Simulation summary

Ba3 N28 Si16 Y2 Zr2 [Cm, no. 8]; r²SCAN; unit cell volume: 1211 Å³; number of formula units Z: 2
Au1 Cs2 I6 P1 [P4/mmm, no. 123]; r²SCAN; unit cell volume (10 atoms): 389.9 Å³; volume per atom: 38.99 Å³
Sc7Si3 [Pnma]; r²SCAN; unit cell volume (Z = 4): 844.0 Å³
As2 Si1 Ti5 [I4/mcm, no. 140]; GGA-PBEsol; unit cell volume (32 atoms): 479.0 Å³
NaLiMoO4 [I-4]; r²SCAN; unit cell volume (Z = 2): 222.4 Å³
MgSnC2N4 [R-3m]; WC; unit cell volume (hexagonal axes, 24 atoms): 322.6 Å³
Ba1 K2 O7 Ta2 [I4/mmm, no. 139]; r²SCAN; unit cell volume (24 atoms): 353.4 Å³
Co1 Ge2 [Fm-3m, no. 225]; GGA-PBEsol; unit cell volume (12 atoms): 174.3 Å³
Ni1 Pt1 Si1 [P-62m, no. 189]; r²SCAN; unit cell volume: 113.3 Å³; number of formula units Z: 3
ordered BaAu2SnSe0.5S2.5Te [P1, no. 1]; GGA-PBEsol; unit cell volume (16 atoms): 445.0 Å³; volume per atom: 27.81 Å³
Cs1 Se3 Te1 [P2_1/c, no. 14]; r2SCAN+rVV10; unit cell volume: 671.6 Å³; number of formula units Z: 4
SrTaO2N [P4/mbm]; GGA-PBE; unit cell volume: 132.4 Å³; number of atoms in the cell: 10
Au1 Ru1 Y1 [Imma, no. 74]; GGA-PBEsol; unit cell volume: 222.5 Å³; number of atoms in the cell: 12
marcasite FeS2 [Pnnm, no. 58]; r²SCAN; unit cell volume (6 atoms): 80.86 Å³
cubic K2SiF6; GGA-PBEsol; unit cell volume (36 atoms): 529.2 Å³; volume per atom: 14.70 Å³
LiBSe2 [I-42d]; r2SCAN+D4; unit cell volume: 280.6 Å³; number of formula units Z: 4; volume per atom: 17.54 Å³